Sn3Ge3S2Se2Te2 (Pmm2), 1/1 SL
functional: r2SCAN
average nearest-neighbor distance around Sn (CN = 6): 3.002 Å